DFT results

YPt2Cu3 (Imm2, No. 44) | r²SCAN (remark: metallic, and in good metals electrons carry most of the heat) | electronic thermal conductivity by Wiedemann Franz at 300 K 46 W/(m K) | bulk over shear modulus 2.65 | longitudinal sound speed 4.29 km/s | transverse sound speed 2.15 km/s | mean sound speed 2.41 km/s | Debye temperature 286 K | minimum lattice thermal conductivity 0.76 W/(m K)